r2SCAN run on Tb2CuGe4O12 (space group P-1, triclinic), calculated at 600 K finished: lattice thermal conductivity (a) = 2.0 W/(m K), lattice thermal conductivity (b) = 2.2 W/(m K), lattice thermal conductivity (c) = 2.0 W/(m K)
r²SCAN+rVV10 run on InGaAlSb3 (space group Imm2, orthorhombic), calculated at 600 K finished: lattice thermal conductivity (a) = 7.0 W/(m K), lattice thermal conductivity (b) = 7.2 W/(m K), lattice thermal conductivity (c) = 4.5 W/(m K)
r2SCAN run on Mg3ZnO4 (space group R-3m, rhombohedral), calculated at 300 K finished: lattice thermal conductivity (a) = 15 W/(m K), lattice thermal conductivity (b) = 15 W/(m K), lattice thermal conductivity (c) = 9.3 W/(m K)
r²SCAN+U run on Co2TeO6 (space group P42/mnm, tetragonal), calculated at 600 K finished: lattice thermal conductivity = 17 W/(m K), isotopically pure lattice thermal conductivity = 18 W/(m K), lattice thermal conductivity in 100 nm grains = 12 W/(m K), lattice thermal diffusivity = 4.5 mm²/s, isochoric heat capacity = 3.86 MJ/(m³ K), heat capacity weighted anharmonic linewidth percent of frequency = 1.2
r²SCAN+rVV10 run on AlPSe4 (space group I222), at 600 K finished: lattice thermal conductivity (a) = 3.8 W/(m K)
r2SCAN run on Ba4Cu2O7 (space group P21/c, monoclinic), calculated at 300 K finished: lattice thermal conductivity (a) = 4.0 W/(m K), lattice thermal conductivity (b) = 3.7 W/(m K), lattice thermal conductivity (c) = 3.8 W/(m K)
r2SCAN run on zinc blende AlN, calculated at 300 K finished: lattice thermal conductivity = 310 W/(m K), isotopically pure lattice thermal conductivity = 310 W/(m K), lattice thermal conductivity in 100 nm grains = 120 W/(m K), lattice thermal diffusivity = 130 mm²/s, isochoric heat capacity = 2.38 MJ/(m³ K), heat capacity weighted anharmonic linewidth percent of frequency = 0.17; vs observed: AlN (hexagonal, P63mc): thermal conductivity 285 W/(m K)
r2SCAN run on Cu3VTe2S2 (space group Cmm2, orthorhombic), calculated at 600 K finished: lattice thermal conductivity (a) = 3.8 W/(m K), lattice thermal conductivity (b) = 3.4 W/(m K), lattice thermal conductivity (c) = 3.3 W/(m K)
r²SCAN+rVV10 run on La2Se3 (space group P21/m), at 300 K finished: lattice thermal conductivity (a) = 2.1 W/(m K), lattice thermal conductivity (b) = 3.0 W/(m K), lattice thermal conductivity (c) = 1.8 W/(m K)
r2SCAN run on monoclinic PrSc3(BO3)4, calculated at 300 K finished: lattice thermal conductivity (a) = 3.3 W/(m K), lattice thermal conductivity (b) = 3.8 W/(m K), lattice thermal conductivity (c) = 2.4 W/(m K)
r²SCAN+U run on MnGeO3 (space group C2/c, monoclinic), calculated at 600 K finished: lattice thermal conductivity (a) = 2.7 W/(m K), lattice thermal conductivity (b) = 2.4 W/(m K), lattice thermal conductivity (c) = 3.5 W/(m K)
r²SCAN+rVV10 run on Ba3Sb2 (space group P-3m1), at 600 K finished: lattice thermal conductivity = 0.60 W/(m K), isotopically pure lattice thermal conductivity = 0.60 W/(m K), lattice thermal conductivity in 100 nm grains = 0.51 W/(m K), lattice thermal diffusivity = 0.63 mm²/s, isochoric heat capacity = 0.94 MJ/(m³ K), heat capacity weighted anharmonic linewidth percent of frequency = 7.4
r²SCAN+U run on perovskite YMnO3, calculated at 300 K finished: lattice thermal conductivity (a) = 5.0 W/(m K), lattice thermal conductivity (b) = 6.6 W/(m K), lattice thermal conductivity (c) = 5.9 W/(m K)
r²SCAN+U run on CoHfF6 (space group R-3, rhombohedral), calculated at 300 K finished: lattice thermal conductivity (a) = 3.0 W/(m K), lattice thermal conductivity (b) = 3.0 W/(m K), lattice thermal conductivity (c) = 3.9 W/(m K)
r²SCAN+rVV10 run on Nb2NiSe2S4 (space group C2/m, monoclinic), calculated at 300 K finished: lattice thermal conductivity (a) = 2.5 W/(m K), lattice thermal conductivity (b) = 30 W/(m K), lattice thermal conductivity (c) = 12 W/(m K)
r2SCAN run on BaB2Se6 (space group Cmce, orthorhombic), calculated at 300 K finished: lattice thermal conductivity (a) = 0.61 W/(m K), lattice thermal conductivity (b) = 0.65 W/(m K), lattice thermal conductivity (c) = 0.16 W/(m K)